Calculated properties

[r2SCAN] Ca3RhZn (Pmmn): colour parameter L* = 78, color coordinate a* = 1, b* coordinate in CIELAB colour space = 1, C*ab = 1